Computed values

Formula	Symmetry	Theory	Lightness (L*)	CIE 1976 a* coordinate	CIE b*	CIELAB chroma
VMnB$_4$	No. 119	r2SCAN meta-GGA	78	2	3	4
NpRu$_2$RhB$_2$	No. 65	r2SCAN meta-GGA	76	4	3	5
MgNiGe	No. 139	r2SCAN meta-GGA	76	-3	7	8
HfNb2Sb	Cmcm	r2SCAN meta-GGA	77	3	0.00	3
Pd$_3$S$_4$	No. 227	r2SCAN meta-GGA	82	-4	18	18
Au3Ga2Sn	Pmma	r2SCAN meta-GGA	87	-1	1	1
ScRhCuGa	No. 216	r2SCAN meta-GGA	70	8	1	9
Th$_2$Ga	No. 140	r2SCAN meta-GGA	87	0.00	-2	2
La$_8$PtSe$_4$S$_3$	No. 166	r²SCAN+rVV10	54	23	10	25
Mg$_3$Zn$_2$In$_2$	No. 12	r2SCAN meta-GGA	91	-1	-2	3
Sr$_2$IrIn$_2$	No. 12	r2SCAN meta-GGA	77	-1	2	2
Y$_5$ScRh$_6$	No. 65	r2SCAN meta-GGA	72	5	16	17
La6SbSe5	C2/m	r²SCAN+rVV10	50	-9	-8	12
K$_6$InO$_4$	No. 186	r2SCAN meta-GGA	22	-8	-4	8
CaMg$_2$Ga$_2$	No. 12	r2SCAN meta-GGA	82	0.00	-2	2
La$_2$PdAl$_7$	No. 115	r2SCAN meta-GGA	83	1	6	6
MgZrZnIn	No. 47	r2SCAN meta-GGA	76	-2	4	4
Ca5Si3	I4/mcm	r2SCAN meta-GGA	75	-6	-2	7
Ni$_6$SbAs	No. 123	r2SCAN meta-GGA	82	1	12	12
Pd7SbTe2	I4/mmm	r2SCAN meta-GGA	73	6	12	13
Sc4Ag3Sn	P4/mmm	r2SCAN meta-GGA	72	0.00	5	5
AgZn$_2$In	No. 8	r2SCAN meta-GGA	91	0.00	-1	1
Y$_8$NTe$_4$S$_3$	No. 166	r2SCAN meta-GGA	67	3	14	14
Sc$_2$RuAg	No. 225	r2SCAN meta-GGA	75	2	2	3